DFT results

Calculations on Tl$_{2}$InVF$_{6}$ (P$\bar{1}$, triclinic) with r²SCAN+U yield an electron occupation of the 5p subshell per indium atom of 0.5, an occupied In 5p band centre relative to the VBM of -5.29 eV, an electron occupation of the 3d subshell per vanadium atom of 3.0, an occupied V 3d band centre relative to the VBM of -2.28 eV, an electron occupation of the 2p subshell per fluorine atom of 5.6 and an occupied F 2p band centre relative to the VBM of -4.76 eV. With r²SCAN+rVV10, we obtain for C$_{16}$H$_{10}$AgClN$_{4}$O$_{6}$ (P$\bar{1}$, triclinic) an elastic stiffness constant C$_{11}$ of 25.9 GPa, an elastic stiffness constant C$_{12}$ of 19.3 GPa, an elastic stiffness constant C$_{13}$ of 19.7 GPa, an elastic stiffness constant C$_{22}$ of 26.4 GPa, an elastic stiffness constant C$_{23}$ of 20.0 GPa and an elastic stiffness constant C$_{33}$ of 49.1 GPa.